Simulation summary

With r²SCAN+rVV10, we obtain for tungsten diselenide (space group P6$_3$mc) (T = 300 K) a median v$_g$ (heat carriers, highest-κ direction) of 2.3 km s⁻¹ and a median relaxation time of heat-carrying phonons along the highest-κ direction of 49 ps. With DFT-r2SCAN, we obtain for the HfIrSn(10$\bar{1}$0) surface (space group P$\bar{6}$2m) (outermost layer Hf, subsurface Ir) a shift of the outer Hf atoms toward the vacuum, relative to the slab midplane of -0.25 Å. Calculations on MgRhPtGa (space group F$\bar{4}$3m) with DFT-r2SCAN yield a mean atomic volume of 14 Å³ per atom. Calculations on BiTi$_4$S$_8$ (space group F$\bar{4}$3m) with DFT-r2SCAN yield a size of the spin moment per titanium atom with spin-orbit interaction included of 0.59 μB and a total spin magnetization with SOC of 2.98 μB per formula unit. With r²SCAN+rVV10, we obtain for Co$_4$Pd (space group C2/c) a mean atomic volume of 12 Å³ per atom. Calculations on MoSe$_3$SBr (space group P$\bar{1}$) with r²SCAN+rVV10 yield an electron effective mass at 6° from the normal to the ac plane of 0.41 m_0, an electron effective mass at 3° from [101] of 1.2 m_0 and an electron effective mass at 13° from [10$\bar{1}$] of 1.7 m_0. With HSE06+D3, we obtain for PbSn$_{11}$S$_{24}$ (space group R$\bar{3}$) an enthalpy of formation of -0.5 eV atom⁻¹. Calculations on CsKSnS$_3$ (space group C2/m) with DFT-HSE06 yield a computed E$_g$ of 3.4 eV. Calculations on ordered NaIn$_{0.5}$Al$_{0.5}$F$_3$ (space group R3) with DFT-r2SCAN yield an avg. Bader vol. (Na) of 8.4 Å^3, an avg. Bader vol. (In) of 28.6 Å^3, an avg. Bader vol. (Al) of 3.0 Å^3 and an avg. Bader vol. (F) of 15.7 Å^3. With r²SCAN+U, we obtain for SrCo$_2$O$_4$ (space group Pmmn) a hole effective mass along [100] of 2.8 m_0, a b-axis hole effective mass of 3.3 m_0 and a hole effective mass along the c axis of 4.7 m_0. With DFT-r2SCAN, we obtain for HfTiMoPd (space group P4mm) (+2.4% equibiaxial strain in (001)) a mean atomic volume of 17 Å³ per atom. With r²SCAN+rVV10, we obtain for Imm2 Cu2SnTe3(010) on F-43m ZnS(110) (remark: this method failed a lab check: work of separation) a work of separation (WoS) of 0.19 J m⁻². With r²SCAN+SOC, we obtain for holes in Bi2Ti2O7 (space group Fd-3m) a thermoelectric power at 600 K and a carrier density of 1e+18 cm⁻³ of 862 μV K⁻¹, a thermoelectric power at 600 K and a carrier density of 1e+19 cm⁻³ of 664 μV K⁻¹, a thermoelectric power at 600 K and a carrier density of 1e+20 cm⁻³ of 465 μV K⁻¹ and a thermoelectric power at 600 K and a carrier density of 1e+21 cm⁻³ of 265 μV K⁻¹. With r²SCAN+SOC, we obtain for conduction electrons in orthorhombic lithium orthothiostannate a thermoelectric power at 600 K and a carrier density of 1e+18 cm⁻³ of -693 μV K⁻¹, a thermoelectric power at 600 K and a carrier density of 1e+19 cm⁻³ of -495 μV K⁻¹, a thermoelectric power at 600 K and a carrier density of 1e+20 cm⁻³ of -297 μV K⁻¹ and a thermoelectric power at 600 K and a carrier density of 1e+21 cm⁻³ of -97 μV K⁻¹. Calculations on the H interstitial in CuHg$_2$AlS$_4$ (space group I$\bar{4}$) (optimal growth conditions for forming the defect) with r²SCAN with HSE06 band edges yield a formation energy (charge +1, Fermi level at VBM) of 0.37 eV, a formation energy (charge 0, Fermi level at VBM) of 1.70 eV and a formation energy (charge -1, Fermi level at VBM) of 3.57 eV. Calculations on an O interstitial in bismuth oxyselenide (space group C2/c) with DFT-HSE06 yield a transition level ε(2+/0) measured from the VBM of 0.73 eV, a transition level ε(2+/0) measured down from the CBM of 0.89 eV, a transition level ε(0/2-) measured from the VBM of 1.25 eV and a transition level ε(0/2-) measured down from the CBM of 0.36 eV. With r²SCAN+rVV10, we obtain for R$\bar{3}$m GeSb$_2$Te$_4$(0001) deposited on P6$_3$/mmc Zr$_2$N$_2$S(0001) a work of separation (WoS) of 0.34 J m⁻², a d$_{min}$ (film–substrate) of 3.28 Å and an interface dipole barrier of -0.12 eV. Calculations on Nb$_4$C$_3$N (space group P4/mmm) with DFT-PBEsol (remark: without LO-TO splitting) yield a highest phonon wavenumber at q = 0 (without LO–TO splitting) of 624 1/cm. With PET-MAD-S 1.6+D3(BJ) (machine-learned potential), we obtain for K$_2$SBrCl$_5$ (space group I4mm) a mean atomic volume of 26 Å³ per atom. Calculations on an Al–P defect pair (Al$_\text{Si}$–P$_\text{Si}$) in hafnium silicate (space group I4$_1$/amd) with PBE0 (remark: Al_Si–P_Si(-2) has rearranged away from the named sites; Al_Si–P_Si(-4) has rearranged away from the named sites; some electrons of Al_Si–P_Si(-4) may be the host's own) yield a transition level ε(2-/4-) measured from the VBM of 7.16 eV. With DFT-HSE06, we obtain for Sc$_3$Bi$_2$Se (space group Immm) (using the Sc$_3$Sb$_2$Se cell parameters) a lowest q = 0 optical phonon frequency ν$_{opt}$ (minus sign if imaginary) of 48.73 1/cm. Calculations on Cs4FeO4 (space group P21/c) with r²SCAN+U yield an elastic constant C$_{44}$ of 12.0 GPa, an elastic constant C$_{55}$ of 12.3 GPa, an elastic constant C$_{66}$ of 7.2 GPa, an elastic constant C$_{15}$ of 2.4 GPa, an elastic constant C$_{25}$ of 9.2 GPa and an elastic constant C$_{35}$ of 5.9 GPa. With DFT-HSE06, we obtain for Ca$_2$MnAl$_2$Si$_3$O$_{13}$ (space group P2$_1$/m) a computed E$_g$ of 1.5 eV. Calculations on In$_2$Al$_4$P$_5$Sb (space group P3m1) (+1.5% equibiaxial strain in (10$\bar{1}$0)) with N12-SX yield a computed lowest direct band-gap energy E$_{dir}$ of 1.228 eV.